Calculated properties

r2SCAN predicts that a (121) slab of Cd2SnGeP4 (I-4, #82) has a γ_surf of 0.76 J/m^2.
PBEsol+DMFT at 600 K, paramagnetic predicts that Ca2RuO4 (P21/c) has a m*/m_DFT from DMFT of 3.14, a DMFT electronic specific heat coefficient per formula unit of 34.5 mJ/(mol K²), a maximum instantaneous local moment along a single axis (DMFT) of 1.92 Bohr magnetons, a largest persistent on-site moment along one axis in the paramagnetic DMFT solution of 1.37 Bohr magnetons and a PM-phase electronic gap within DMFT of 0.0 eV.
MACE-MPA-0 (machine-learned potential) predicts that CaIrCuZn (R3m, #160) has a single-crystal elastic constant C44 of 15.52 GPa, a Voigt-Reuss-Hill Poisson ratio ν_VRH of 0.293, a longitudinal sound velocity v_l (polycrystalline) of 3.735 km/s, a transverse elastic wave velocity in the polycrystal of 2.022 km/s and a Debye temperature from elastic constants of 246.9 K.
the Boltzmann equation for a metal (on r2SCAN's electron-phonon coupling, with PBEsol's spin-orbit correction) gives CaAuIn2 (Cmcm, #63) an electronic mean free path ℓ at T = 300 K from r²SCAN, with any spin–orbit coupling correction included of 13.3 nm, a resistivity due to phonon scattering at 300 K, calculated with the r2SCAN functional and any correction for spin-orbit interaction of 17.38 μΩ·cm, a r2SCAN resistivity of a square wire of width 8 nm at 300 K, including any spin-orbit correction of 35.4 μΩ·cm, an electron momentum relaxation time at 300 K (Drude model) of 15.0 fs, a resistivity anisotropy ρ_max/ρ_min (r2SCAN, with any spin-orbit correction) of 1.45 and an electrical resistivity due to phonon scattering at 300 K in the direction of highest conductivity (r²SCAN plus any spin-orbit coupling correction) of 14.46 μΩ·cm.
r2SCAN+U predicts that NaFeF3 (Cmcm) has an rms vibrational amplitude of Na in the a direction at 298 K of 0.112 Å, a r.m.s. amplitude of vibration of sodium parallel to the b axis at 298 K of 0.115 Å, a u_rms,∥c(Na, 298 K) of 0.154 Å, an rms vibrational amplitude of Fe in the a direction at 298 K of 0.086 Å, a r.m.s. amplitude of vibration of iron parallel to the b axis at 298 K of 0.094 Å and a u_rms,∥c(Fe, 298 K) of 0.094 Å.
r2SCAN gives a (111) slab of Hf2Rh6C (Fm-3m, #225) (18.3 Å film) a γ_surf of 2.46 J/m^2.
r2SCAN gives CaY4Ga3 (I4/mcm) a highest magnetic moment on any atom of 0.06 Bohr magnetons, a magnetisation μ_0M of 0.04 T, an absolute value of the spin polarization at E_F of 15 % and a lowest energy among non-FM spin configurations, referenced to FM of 6 meV per magnetic atom.
r2SCAN+rVV10 gives C9H6Cl3NO (P21/c, #14) a calculated electronic band gap of 3.09 eV.
r2SCAN with HSE06 band edges predicts that Bi vacancy in Bi3(TeO6)(BO3) (P63) (in the growth that favours it most) (remark: further charges may be stable) has a charge-state +1 formation energy (E_F at the VB maximum) of 5.09 eV, a charge-state 0 formation energy (E_F at the VB maximum) of 5.92 eV, a charge-state -1 formation energy (E_F at the VB maximum) of 6.99 eV, a charge-state -2 formation energy (E_F at the VB maximum) of 7.23 eV and a charge-state -3 formation energy (E_F at the VB maximum) of 8.60 eV.
r2SCAN gives Re2N (P63/mmc) a Fermi-level DOS including spin-orbit effects of 0.34 per eV per atom.
r2SCAN gives Nd2ZrSe5 (Pnma, #62) (remark: 4f levels left out) a convex hull distance ΔE_hull of 0.0 meV per atom and a ρ of 6.52 g/cm^3.
r2SCAN predicts that Ag2CdSnSeS3 (Pc) has a calculated smallest valence-to-conduction band separation at the same k-point of 0.80 eV.